Calculated properties

crystal  space group  functional  remark  bulk over shear modulus  longitudinal sound speed [km/s]  transverse sound speed [km/s]  mean sound speed [km/s]  Debye temperature [K]  minimum lattice thermal conductivity [W/(m K)]
monoclinic Au3In2Bi2  No. 12  r²SCAN+rVV10  metallic, and in good metals electrons carry most of the heat  4.73  2.45  1.00  1.13  116  0.29